C<sub>20</sub>H<sub>28</sub>Br<sub>2</sub>N<sub>8</sub> in P-1 | r²SCAN+rVV10 | distance to the convex hull: 238 meV atom⁻¹ | atomisation energy per atom: 4.55 eV per atom | density: 1.69 g/cc
KNaCaMg<sub>5</sub>Si<sub>8</sub>O<sub>22</sub>F<sub>2</sub> in C2 | r²SCAN | distance to the convex hull: 0.0 meV atom⁻¹ | atomisation energy per atom: 5.97 eV per atom | density: 3.05 g/cc